Calculated properties

r²SCAN+rVV10 predicts that ordered Y3PTe1.5Se0.5 (space group C2/m, No. 12) has a stiffness coefficient c46 of -9.7 GPa.
r2SCAN gives a LuCu2(011) slab (space group Imma, No. 74) (outermost layer Cu, subsurface LuCu) an outward displacement of the outermost Cu atoms relative to the slab centre of -0.19 Å.
SCAN+rVV10 predicts that GdNiGe (space group P63/mmc) has a total magnetic moment per atom of 2.43 μB per atom.
r2SCAN predicts that AgGa2Al3 (space group C2/m, No. 12) has a reflectance at 450 nm of 84 %, a reflectance at 550 nm of 83 %, a reflectance at 633 nm of 83 % and a reflectance at 650 nm of 83 %.